Calculated properties

| Formula | Symmetry | System | Theory | Remark | Result |
|---|---|---|---|---|---|
| K2PmErTe4 | P2/m, monoclinic | - | r2SCAN+rVV10 | - | energy of formation -1.7 eV per atom |
| Ti6AgSb2 | P-62m, hexagonal | - | r2SCAN meta-GGA | - | net spin moment (with spin-orbit coupling) 0.00 μB per formula unit |
| TaTcRuSi | F-43m, cubic | - | r2SCAN meta-GGA | - | volume 14 Å³ per atom |
| LiCd4F10 | C2/m, monoclinic | - | HSE06 hybrid DFT | - | computed least direct gap 3.52 eV |
| Ti3NbB4 | Pm, monoclinic | - | r2SCAN meta-GGA | - | interband ε2 (3 eV) 16; interband ε2 (5 eV) 11 |
| NaCuScCl6 | C2 | - | r2SCAN+U | - | energy above hull 23 meV/atom; density 2.65 g/cm³ |
| Ba2HfSe2S2 | I4/mmm, tetragonal | Nb substituting for Hf | r2SCAN+rVV10 with HSE06 band edges | further charges may be stable | transition level above valence band (+1/0) 0.85 eV; transition level below conduction band (+1/0) 0.55 eV |
| La2GeSi3 | Pmm2, orthorhombic | - | r2SCAN meta-GGA | - | plasma frequency 5.17 eV; rms Fermi velocity 6.22 ×10⁵ m/s; resistivity times mean free path 12.3 ×10⁻¹⁶ Ω m²; lowest plasma frequency 3.73 eV; highest plasma frequency 6.13 eV; resistivity times mean free path along best axis 9.20 ×10⁻¹⁶ Ω m² |
| Sc2Pt6B | R-3m | - | r2SCAN meta-GGA | - | states at the Fermi level 0.33 per eV per atom |
| tetragonal CuGaSe2(110)/cubic NbRuSb(110) | - | - | r2SCAN+rVV10 | - | work of separation 1.67 J/m²; shortest distance across 2.50 Å; interface dipole 0.878 eV |
| Ba10AgAuV6O24 | P-3, trigonal | - | r2SCAN+U | - | energy of formation -2.9 eV per atom |
| Sc2Se2S | C2/m, monoclinic | - | r2SCAN meta-GGA | - | elastic constant (C44) 40.7 GPa; elastic constant (C55) 33.3 GPa; elastic constant (C66) 42.8 GPa; elastic constant (C15) -1.8 GPa; elastic constant (C25) 6.2 GPa; elastic constant (C35) -1.6 GPa |
| Ni2CuIn | Pmmm | - | DFT (PBEsol) | - | volume 13 Å³ per atom |
| RbCrSe2 | R3m, rhombohedral | - | r2SCAN+rVV10 | - | net moment 0.8 μB per atom |
| CsP4N7 | Pnma | - | HSE06 hybrid DFT | - | computed band gap 5.2 eV |
| RbAlBr3Cl3 | P1, triclinic | - | r2SCAN+D3(BJ)-ATM | - | mean electronic relative permittivity 2.710; long-wavelength refractive index (mean over directions) 1.646 |
| Sc3AgN | P4/mbm, tetragonal | - | r2SCAN meta-GGA | - | field gradient Vzz (Ag) 3.48 ×10²¹ V/m²; field gradient's asymmetry (Ag) 0.15; field gradient Vzz (N) 0.23 ×10²¹ V/m²; field gradient's asymmetry (N) 0.00; quadrupole coupling size (N) 0.112 MHz; highest NQR line (N) 0.084 MHz |
| ScCrN2 | R-3m, rhombohedral | - | HSE06 hybrid DFT | - | computed least direct gap 2.51 eV |
| spinel zinc manganese oxide | - | at 300 kelvin | r2SCAN+U | - | lattice thermal conductivity 19 W/(m K); isotopically pure lattice thermal conductivity 19 W/(m K); lattice thermal conductivity in 100 nm grains 9.5 W/(m K); lattice thermal diffusivity 6.4 mm²/s; isochoric heat capacity 2.92 MJ/(m³ K); heat capacity weighted anharmonic linewidth percent of frequency 1.4 |
| ZrNiGa2 | Cmcm, orthorhombic | - | r2SCAN meta-GGA | - | absorption of a small sphere in water (400 to 700 nm) 12 μm²/μm³; absorption of a small sphere in water (700 to 1350 nm) 4.1 μm²/μm³ |
| DyBiO2Cl2 | P4mm, tetragonal | - | HSE06 hybrid DFT | 4f levels left out | computed least direct gap 4.11 eV |
| vanadium(III) metaphosphate (VP3O9) | P2_12_12_1, orthorhombic | - | r2SCAN+U | - | field gradient Vzz (V) -7.48 ×10²¹ V/m²; field gradient's asymmetry (V) 0.10; quadrupole coupling size (V) 9.41 MHz; highest NQR line (V) 2.01 MHz |
| CdZnSe2 | I-42d | holes | r2SCAN+SOC | - | Seebeck coefficient at 900 K (doping 1e+18 per cm³) 676 μV/K; Seebeck coefficient at 900 K (doping 1e+19 per cm³) 479 μV/K; Seebeck coefficient at 900 K (doping 1e+20 per cm³) 287 μV/K; Seebeck coefficient at 900 K (doping 1e+21 per cm³) 133 μV/K |
| sodium hexathiohypodiphosphate (Na4P2S6) | C2/m, monoclinic | at 300 kelvin | r2SCAN meta-GGA | - | cubic forces at classical thermal displacements percent of harmonic 18; four phonon percent of heat carrying phonons scattering 13; tunnelling percent of conductivity 17 |
| fcc Al(100)/trigonal Co2AlSi2(01-11), fit 4 | - | - | r2SCAN+rVV10 | - | work of separation 2.53 J/m²; shortest distance across 2.33 Å; contact potential -0.245 eV |
| Sc4TiP5 | P6_3/mmc, hexagonal | - | r2SCAN meta-GGA | the magnetic order is undecided | largest atomic moment 0.32 μB; magnetisation 0.03 T; size of the spin polarisation at Fermi level 5 %; lead of parallel spins over the best other order -0.3 meV per magnetic atom |
| gallium orthophosphate (GaPO4) | C222_1, orthorhombic | n-type carriers | HSE06+SOC | - | highest power factor over relaxation time (300 K) 3.0 ×10¹⁰ W/(m K² s); highest power factor over relaxation time (600 K) 8.3 ×10¹⁰ W/(m K² s); highest power factor over relaxation time (900 K) 15 ×10¹⁰ W/(m K² s) |
| La5Ir2Sn | I4/mcm, tetragonal | - | r2SCAN meta-GGA | - | electrons per atom (filled shells, La 5d) 2.1; band centre from the Fermi level (filled shells, La 5d) -2.03 eV; electrons per atom (filled shells, La 4f) 0.2; band centre from the Fermi level (filled shells, La 4f) -1.74 eV; electrons per atom (filled shells, Ir 5d) 8.0; band centre from the Fermi level (filled shells, Ir 5d) -2.62 eV |
| V6PtIn | Pm-3, cubic | - | HSE06 hybrid DFT | - | density of states within about 0.2 eV of the Fermi level 0.712 states/eV per atom |
| YSc3 | Cmcm, orthorhombic | - | r2SCAN meta-GGA | - | resistivity times mean free path along worst axis 32.6 ×10⁻¹⁶ Ω m²; spin polarisation of current -3 % |
| Sr3Co2O5Cl2 | Imm2, orthorhombic | - | r2SCAN+U and HSE06 | - | elastic constant (C44) 38.4 GPa; elastic constant (C55) 77.1 GPa; elastic constant (C66) 43.0 GPa |
| molybdenum(III) iodide (MoI3) | P6_3/mcm, hexagonal | - | r2SCAN+U+rVV10 | - | highest phonon frequency 212 cm-1; mean phonon frequency 105 cm-1; Debye temperature of the mean phonon frequency 202 K; widest phonon gap 23 cm-1; zero point energy 19.6 meV/atom; isochoric specific heat at 298 K 0.204 J/(g K) |